When CuTcCl<sub>6</sub> (No. 12) is calculated with r²SCAN+rVV10, the unit-cell volume is 361.8 Å³ and the number of atoms in the cell is 16.
We ran r²SCAN+rVV10 on formic acid (CH<sub>2</sub>O<sub>2</sub>) (No. 33) and found that its unit-cell volume (20 atoms) is 181.0 Å³.
We ran PBEsol, at 300 K with vibrations, on the crystal relaxed again in that on C14 TiCr<sub>2</sub> and found that its unit-cell volume (Z = 4) is 157.0 Å³.
We ran DFT (PBE) on PbSi<sub>5</sub>C<sub>5</sub>Sn (No. 143) and found that its unit-cell volume (Z = 1) is 163.1 Å³.
When CsBaVSe4 (Pnma) is calculated with r2SCAN meta-GGA, the unit-cell volume (Z = 4) is 966.3 Å³.
When wurtzite ZnS (P63mc) is calculated with Stillinger-Weber (force field), the unit-cell volume (4 atoms) is 78.99 Å³.
We ran rev-vdW-DF2 on TaWS<sub>2</sub>Te<sub>2</sub> (No. 8) and found that its unit-cell volume is 262.7 Å³ and its number of formula units Z is 2.
We ran r²SCAN+rVV10 on Cs6InSb3 (P21/m) and found that its unit-cell volume (20 atoms) is 901.6 Å³.
When IrPtSn<sub>4</sub> (No. 123) is calculated with HISS+SOC, the unit-cell volume is 128.2 Å³ and the number of formula units Z is 1.
When SnPb4Se5S (C2/m) is calculated with PET-MAD-S 1.6 (machine-learned potential), the unit-cell volume (22 atoms) is 639.7 Å³.
We ran DFT (PBEsol) on Zn<sub>5</sub>S<sub>2</sub>Te<sub>3</sub> (No. 160) and found that its unit-cell volume (hexagonal axes) is 729.8 Å³ and its number of formula units Z is 3.
We ran PET-OMat-S (machine-learned potential) on LaRu<sub>2</sub>Si<sub>2</sub>B (No. 123) and found that its unit-cell volume is 94.19 Å³ and its number of atoms in the cell is 6.